## ErIrSi (No. 62)
DFT (r2SCAN) results
volume of the conventional unit cell (12 atoms): 209.3 Å³

## C4H4Cl2 (No. 2)
r2SCAN+D3(BJ) results
conventional cell volume (20 atoms): 261.1 Å³

## AgInTe3Zn (No. 8)
hybrid DFT (HSE06) results
volume of the unit cell: 389.0 Å³
number of atoms in the cell: 12

## Cl2CuNNa4 (No. 71)
r2SCAN+SOC results
conventional cell volume: 345.8 Å³
number of formula units Z: 2

## As2NiO7Zn (No. 14)
r2SCAN+U results
cell volume V: 532.0 Å³
number of atoms in the cell: 44
volume per atom: 12.09 Å³

## ClLaO3Se (No. 11)
r2SCAN+D4 results
volume of the conventional unit cell (Z = 2): 279.8 Å³

## LiPr4Ge4 (Pnma)
DFT (r2SCAN) results
volume of the unit cell: 928.4 Å³
number of formula units Z: 4

## GeSiTi2W2 (No. 99)
MACE-MPA-0 (machine-learned potential) results
cell volume V (6 atoms): 95.00 Å³

## V8Zn (I4/mmm)
DFT (r2SCAN) results
unit-cell volume: 240.8 Å³
number of formula units Z: 2

## SiWSe5 (I4mm)
DFT (PBEsol) results
volume of the conventional unit cell: 579.3 Å³
number of formula units Z: 2

## IrNa6O6 (No. 148)
DFT (r2SCAN) results
volume of the conventional unit cell (hexagonal axes, 39 atoms): 496.5 Å³
volume per atom: 12.73 Å³

## NbWMo2 (Cmmm)
DFT (LDA) results
unit-cell volume (Z = 2): 124.3 Å³